Simulation summary

* Tl2(OH)Cl (P21/m): r2SCAN + SOC spin splitting ΔEVB 0.00 meV, valence-band spin-splitting coefficient α 0.00 eV Å, conduction-electron spin splitting 0.00 meV, spin-splitting strength α in the conduction band 0.00 eV Å
* Fr2AgGaF6 (francium silver gallium fluoride) (Fm-3m): r2SCAN + SOC spin splitting ΔEVB 0.00 meV, valence-band spin-splitting coefficient α 0.00 eV Å, conduction-electron spin splitting 0.00 meV, spin-splitting strength α in the conduction band 0.00 eV Å
* SnCO3 (Pnma): r2SCAN + SOC spin splitting ΔEVB 0.00 meV, valence-band spin-splitting coefficient α 0.00 eV Å, conduction-electron spin splitting 0.00 meV, spin-splitting strength α in the conduction band 0.00 eV Å
* Cs2NiH4 (cesium nickel hydride) (I4/mmm): r2SCAN + SOC spin splitting ΔEVB 0.00 meV, valence-band spin-splitting coefficient α 0.00 eV Å, conduction-electron spin splitting 0.00 meV, spin-splitting strength α in the conduction band 0.00 eV Å
* C24H36N2O6 (P-1): r2SCAN + SOC spin splitting ΔEVB 0.00 meV, valence-band spin-splitting coefficient α 0.00 eV Å, conduction-electron spin splitting 0.00 meV, spin-splitting strength α in the conduction band 0.00 eV Å
* Sr3AsP (C2/c): r2SCAN + SOC spin splitting ΔEVB 0.00 meV, valence-band spin-splitting coefficient α 0.00 eV Å, conduction-electron spin splitting 0.00 meV, spin-splitting strength α in the conduction band 0.00 eV Å
* HfCl2F2 (P2/c): r2SCAN + SOC spin splitting ΔEVB 0.00 meV, valence-band spin-splitting coefficient α 0.00 eV Å, conduction-electron spin splitting 0.00 meV, spin-splitting strength α in the conduction band 0.00 eV Å
* Ba3B6O11F2 (P21): r2SCAN + SOC spin splitting ΔEVB 0.00 meV, conduction-electron spin splitting 0.00 meV
* BiRhF6 (bismuth rhodium fluoride) (R-3): r2SCAN + SOC spin splitting ΔEVB 0.00 meV, valence-band spin-splitting coefficient α 0.00 eV Å, conduction-electron spin splitting 0.00 meV, spin-splitting strength α in the conduction band 0.00 eV Å
* AlPS4 (P222): r2SCAN + SOC spin splitting ΔEVB 0.00 meV, conduction-electron spin splitting 1 meV
* YNbPd2Sn2 (Pmn21): r2SCAN + SOC spin splitting ΔEVB 0.00 meV, valence-band spin-splitting coefficient α 0.06 eV Å, conduction-electron spin splitting 21 meV, spin-splitting strength α in the conduction band 0.35 eV Å
* BaNH (Cmcm): r2SCAN + SOC spin splitting ΔEVB 0.00 meV, valence-band spin-splitting coefficient α 0.00 eV Å, conduction-electron spin splitting 0.00 meV, spin-splitting strength α in the conduction band 0.00 eV Å